DFT results

We ran r2SCAN on Au2 Mo1 Pd2 [No. 164] and found that its η of the EFG at Mo is 0.00, its electric field gradient Vzz at Pd is 4.84 ×10²¹ V/m² and its η of the EFG at Pd is 0.00.
We ran r2SCAN on Ca2 Pt2 Y3 [No. 12] and found that its rigidity modulus is 25.4 GPa, its Young's modulus of elasticity is 64.7 GPa, its ν is 0.27, its calculated density is 6.18 g/cm3, its incompressibility K is 45.9 GPa and its universal anisotropy is 0.39.
When C2 Cr1 Sc1 [No. 194] is calculated with r2SCAN, the electric field gradient Vzz at Sc is -0.50 ×10²¹ V/m², the η of the EFG at Sc is 0.06, the Sc NQCC (absolute value) is 2.64 MHz, the highest nuclear quadrupole resonance frequency of scandium is 0.566 MHz, the electric field gradient Vzz at Cr is -5.60 ×10²¹ V/m² and the η of the EFG at Cr is 0.23.
When CsInCl2 [C2/m] is calculated with r2SCAN+rVV10, the chlorine 3p band centre (filled states only, valence band top at zero) is -2.69 eV.
When amorphous In66Sn20Mg14 oxide is calculated with r2SCAN+rVV10 (remark: a learned potential made the glass), the mass density (ρ) is 6.52 g/cm3.
When Bi1 In1 Li4 O6 [No. 5] is calculated with r2SCAN, the energy separation between the two highest valence bands is 0.01 eV.
We ran HSE06 + SOC on holes in Pb2(SeO4)F2 [C2/c] and found that its 300 K Seebeck coefficient when doped to 1e+18 carriers per cubic centimeter is 593 μV K⁻¹, its 300 K Seebeck coefficient when doped to 1e+19 carriers per cubic centimeter is 395 μV K⁻¹, its 300 K Seebeck coefficient when doped to 1e+20 carriers per cubic centimeter is 197 μV K⁻¹ and its 300 K Seebeck coefficient when doped to 1e+21 carriers per cubic centimeter is 39 μV K⁻¹.
When Ho5 Ni2 Sb1 [No. 140] is calculated with r2SCAN, the bulk modulus is 70 GPa.
When substitutional Li on the Be site (LiBe) in Be2 N2 Sr1 [No. 140] (in the growth limit that most favours this defect) is calculated with r2SCAN with HSE06 band edges (remark: further charges may be stable), the formation energy ΔEf with the Fermi level at the center of the bandgap is 1.33 eV.
When SBr4 [Ama2] is calculated with r2SCAN+rVV10, the electron effective mass me* along the b direction is 0.81 m_e, the electron effective mass me* along the a direction is 1.5 m_e and the effective electron mass in the c direction is 3.3 m_e.
When Al1 Cu2 Fe1 O4 [No. 13] is calculated with r2SCAN+U, the magnetic moment is 0.0 Bohr magnetons per atom.
We ran r2SCAN on Hg3 In3 Sc2 [No. 47] and found that its average volume per atom is 22 Å³/atom.
We ran r2SCAN+rVV10 with HSE06 band edges on the Te vacancy (VTe) in Al1 Cd1 Sb1 Te1 [No. 160] (remark: further charges may be stable) and found that its E(2+/0) - E_VBM is 0.23 eV, its E_CBM - E(2+/0) is 1.55 eV, its E(0/2−) - E_VBM is 1.31 eV and its E_CBM - E(0/2−) is 0.47 eV.
We ran r2SCAN with HSE06 band edges on substitutional N on the O site (NO) in α-Li5AlO4 (direct coordinates 0.01 0.51 0.75, Wyckoff symbol 8c) and found that its zero-phonon line for electron capture in charge state 0 is 3.32 eV, its Franck–Condon shift for electron capture at charge 0 is 1.06 eV, its average phonon energy for electron capture in charge state 0 is 81 meV, its Huang–Rhys factor S (lower bound, electron capture, q = 0) is 13.1 and its PL peak position for radiative electron capture by the 0 charge state is 2.27 eV.
We ran r2SCAN on Au1 Ba3 Sn33 [No. 160] and found that its calculated density is 5.31 g/cm3.
When Bi1 Sb2 Te3 [No. 164] is calculated with rev-vdW-DF2, the calculated density is 6.98 g/cm3, the energy relative to competing phases is 42 meV/atom and the total density of states (TDOS) at EF is 0.03 per eV per atom.
When substitutional Mg on the Lu site (MgLu) in orthorhombic Lu2Mo3O12 (in the growth limit that most favours this defect) is calculated with r2SCAN with HSE06 band edges, the ΔEf(q = +1) with the Fermi energy at the VBM is 1.47 eV, the ΔEf(q = 0) with the Fermi energy at the VBM is 2.12 eV and the ΔEf(q = -1) with the Fermi energy at the VBM is 3.61 eV.
When Bi1 O6 Ta1 Ti1 [No. 163] is calculated with r2SCAN, the electric field gradient Vzz at O is 3.44 ×10²¹ V/m², the η of the EFG at O is 0.33, the O NQCC (absolute value) is 2.13 MHz and the highest nuclear quadrupole resonance frequency of oxygen is 0.625 MHz.
When Ca6 S8 Sn1 [No. 225] is calculated with PBEsol, the lowest ω_opt(Γ) (< 0 if imaginary) is 94.93 1/cm and the linear birefringence (e-ray index minus o-ray index) is 0.000.
When Fe2CuGe2 [Pmma] is calculated with r2SCAN, the enthalpy of formation is 0.0 eV/atom.
We ran r2SCAN on Ca2Zn2P3 [C2/m] (at 600 K) and found that its ω at 50% κph accumulation (100 nm grains) is 63 1/cm and its ω at 90% κph accumulation (100 nm grains) is 174 1/cm.
We ran r2SCAN on Ca1 P1 Pt3 [No. 129] and found that its imaginary part of the interband dielectric function at 0.5 eV is 22, its imaginary part of the interband dielectric function at 0.75 eV is 30, its imaginary part of the interband dielectric function at 1 eV is 26, its imaginary part of the interband dielectric function at 1.25 eV is 26, its imaginary part of the interband dielectric function at 1.5 eV is 28 and its imaginary part of the interband dielectric function at 2 eV is 24.
When Ag2 Ca1 S4 Te1 [No. 74] is calculated with r2SCAN, the ρ × λ (worst axis) is 816 ×10⁻¹⁶ Ω m².
When Ni3ZnSi2 [P6/mmm] is calculated with LDA, the average volume per atom is 12 Å³/atom.